Computed values

orthorhombic ordered W$_{0.75}$Mo$_{0.25}$O$_{3}$ (Pmm2) by r2SCAN -> energy of formation -2.25 eV per atom
Cm InGa$_{3}$N$_{4}$(010) [wurtzite (11-20)] on Cm AlGa$_{3}$N$_{4}$(010) [wurtzite (11-20)] by r2SCAN+rVV10 -> work of separation 4.41 J/m², shortest distance across 1.85 Å, interface dipole -0.185 eV